r²SCAN+rVV10 gives GaCr2Te4 [Fd-3m] a site moments (Ga) of 0.05 μB, a site moments (Cr) of 3.37 μB and a site moments (Te) of -0.11 μB.
r²SCAN gives Mn6Ga2N [P4/mmm] a site moments (Ga) of -0.06 μB and a site moments (N) of -0.04 μB.
r²SCAN+U gives Bi4Mn6O19 [I23] a site moments (Mn) of 2.58 μB.
r²SCAN gives Ti2CrIr5 [Pbam] a site moments (Ti) of 0.06 μB and a site moments (Cr) of 2.78 μB.
r²SCAN+U gives CoMn2TiO6 [R3] a site moments (Co) of -2.57 μB and a site moments (Ti) of 0.04 μB.
r²SCAN+U+rVV10 predicts that RbCuRhCl6 [C2] has a site moments (Cu) of 0.60 μB.
r²SCAN+U predicts that Ba2Cu2NiF12 [P-1] has a site moments (Cu) of 1.16 μB and a site moments (Ni) of -1.59 μB.
r²SCAN+U predicts that Gd2V2O7 [Fd-3m] has a site moments (V) of 0.85 μB.
r²SCAN predicts that Zr2VMn3 [R-3m] has a site moments (Zr) of -0.79 μB, a site moments (V) of -2.02 μB and a site moments (Mn) of 3.04 μB.
r²SCAN+U+rVV10 gives RbTlWBr6 [P-31c] a site moments (W) of 1.42 μB.
r²SCAN gives YRu3Ga2 [P6/mmm] a site moments (Y) of -0.11 μB and a site moments (Ru) of 0.90 μB.
r²SCAN+U predicts that SrVO3 [P21/m] has a site moments (V) of 0.75 μB.
r²SCAN+rVV10 predicts that NaAgPuCl5 [C2/c] has a site moments (Pu) of 4.70 μB.
r²SCAN predicts that Ni3Ru2Pt4 [C2/m] has a site moments (Ru) of 0.93 μB.
r²SCAN gives GaCr3VSe8 [R3m] a site moments (Ga) of 0.04 μB, a site moments (Cr) of 2.85 μB and a site moments (V) of 1.62 μB.
r²SCAN predicts that CeNiAs [P-6m2] has a site moments (Ce) of 0.88 μB and a site moments (Ni) of -0.15 μB.
r²SCAN gives VMn2Fe5 [I4/mmm] a site moments (V) of -1.82 μB and a site moments (Mn) of 3.28 μB.
r²SCAN predicts that Ba6AgP [P-31c] has a site moments (Ag) of 0.08 μB.
r²SCAN predicts that Tl3Cu2MgF9 [P4/mmm] has a site moments (Cu) of 0.77 μB.
r²SCAN+U gives orthorhombic EuCoO3 a site moments (Eu) of 5.99 μB.
r²SCAN+U predicts that AcNiReO6 [P312] has a site moments (Ni) of 1.67 μB and a site moments (O) of 0.04 μB.
r²SCAN predicts that Np(BH4)3 [Fm-3c] has a site moments (Np) of 3.42 μB.
r²SCAN+rVV10 gives KNiUSe3 [Cmcm] a site moments (Ni) of -0.83 μB and a site moments (U) of 1.94 μB.
r²SCAN+U gives CuTi3V2(PO4)6 [P1] a site moments (Cu) of -0.74 μB.